Calculated properties

Crystal, Space group, System, Functional, Remark, Result
cerium bismuth nitride Ce2BiN, #129, -, r²SCAN+rVV10, -, "resistivity × MFP, worst axis 425 ×10⁻¹⁶ Ω m²; spin polarization of the current -15 %"
Cu2RhGa intermetallic, #216, -, DFT (r2SCAN), -, 4p orbital population per Ga atom (occupied states) 2.5; occupied Ga 4p band center relative to the Fermi level -4.18 eV
sodium barium oxide Na2BaO, #139, -, DFT (PBEsol), -, intrinsic resistivity at 300 K 10.6 uOhm cm
LaCo2Ga5, Immm, -, DFT (r2SCAN), -, G-modulus 50 GPa; modulus of elasticity in tension 127 GPa
actinium neptunium oxide Ac2NpO6, #58, -, r²SCAN+U, -, ΔE_hull 4 meV atom⁻¹; theoretical density 7.22 g cm⁻³
MgMnSn intermetallic, #216, -, DFT (r2SCAN), -, bulk elastic modulus 50 GPa
Ti3Au2Al3 intermetallic, #47, -, DFT (r2SCAN), -, NN Au–Al separation 2.78 Å; NN Ti–Al separation 2.78 Å; shortest Ti–Ti distance 2.81 Å
cesium tin selenide Cs2Sn2Se5, #15, Mössbauer signal from 119Sn nuclei, r²SCAN+rVV10, -, δ(Sn) relative to CaSnO3 or SnO2 1.52 mm/s; quadrupole splitting (QS) at the Sn site 0.50 mm/s; electric field gradient Vzz at Sn -5.81 ×10²¹ V/m²; electric field gradient asymmetry η at the tin nucleus 0.53
gold vanadium oxide AuV3O9, #15, -, r²SCAN + spin-orbit coupling, -, VB spin splitting 0.00 meV; valence-band spin-splitting coefficient α 0.00 eV Å; conduction-electron spin splitting 0.00 meV; spin-splitting parameter α of the conduction band 0.00 eV Å
diamond-cubic germanium, -, Al–N complex (Al_Ge–N_Ge), DFT (r2SCAN), -, (0/2-) transition level above the valence band 0.32 eV
thallium tantalum sulfide TlTaS3, #62, missing Tl atom (v_Tl), hybrid DFT (HSE06), further charges may be stable, (0/-) acceptor level above the valence band 0.00 eV; (0/-) acceptor level below the conduction band 1.09 eV
NiCu2Zn3 intermetallic, #164, "neutral Ni-on-Zn antisite defect (Ni_Zn) (next to 5 Cu and 3 Ni), 36-atom cell", r²SCAN+rVV10, -, "near-Fermi-level density of states (DOS, window half-width ≈ 0.4 eV) 0.366 states/eV per atom"
cesium holmium erbium sulfide Cs3HoEr2S6, #12, -, hybrid DFT (HSE06), 4f levels left out, calculated electronic band gap 3.00 eV
strontium bismuth oxide Sr10Bi4O3, #139, -, r²SCAN+rVV10, -, energy width ΔE of the hyperbolic window 0.00 eV; average interband contribution to Im(ε) in the 800–2500 nm range 9.2
lithium palladium oxide Li8PdO6, #148, -, DFT (r2SCAN), -, electric field gradient Vzz at O 12.2 ×10²¹ V/m²; electric field gradient asymmetry η at the oxygen nucleus 0.09; unsigned quadrupole coupling constant (QCC) of O 7.54 MHz; frequency of the uppermost O NQR line 2.26 MHz
Rh3Se8 on BAs(110), -, -, r²SCAN with HSE06 band edges, this method failed its lab check, n-SBH 1.24 eV; p-SBH 0.52 eV
chromium monogermanide, #198, -, DFT (r2SCAN), -, mean coefficient of linear thermal expansion at 100 K 15.1 10⁻⁶/K; mean coefficient of linear thermal expansion at 200 K 21.0 10⁻⁶/K; mean coefficient of linear thermal expansion at room temperature 23.0 10⁻⁶/K; mean coefficient of linear thermal expansion at 400 K 23.0 10⁻⁶/K; mean coefficient of linear thermal expansion at 500 K 23.0 10⁻⁶/K; mean coefficient of linear thermal expansion at 700 K 24.0 10⁻⁶/K
Sc4PtNi2Ga intermetallic, #166, -, MACE-MPA-0 (machine-learned potential), -, elastic stiffness constant C44 38.85 GPa; Poisson's ratio from the Hill-averaged bulk and shear moduli 0.309; longitudinal sound velocity vl (polycrystalline) 4.879 km/s; transverse sound velocity vt of the polycrystalline aggregate 2.564 km/s; θD^el 330.7 K
strontium iridium nickel antimonide SrIrNiSb2, #129, "(100) surface, 11.4 Å film", DFT (r2SCAN), -, "near-Fermi-level density of states (DOS, window half-width ≈ 0.2 eV) 0.630 states/eV per atom"
Bi2OS2(001) [P4/nmm] covered by TaRu(101) [P4/mmm], -, -, r²SCAN+rVV10, this method failed a lab check: work of separation, work of interfacial separation 2.67 J/m2
Hf2NiAu3, P4mm, -, DFT (r2SCAN), -, reflectance at 450 nm 51 %; reflectance at 550 nm 47 %; reflectance at 633 nm 45 %; reflectance at 650 nm 44 %
La2AsTe, #123, on the lattice of La2AsSe, DFT (PBEsol), -, "near-Fermi-level density of states (DOS, window half-width ≈ 0.2 eV) 0.371 states/eV per atom; mean carrier speed at the Fermi energy 7.047 10⁵ m/s"
Bi2Br5Cl, Pm, (101) surface, r²SCAN+rVV10, -, surface energy σ 0.22 J/m2
lutetium yttrium aluminum oxide Lu2YAlO6, #148, -, DFT (PBEsol), -, heat of formation -3.40 eV atom⁻¹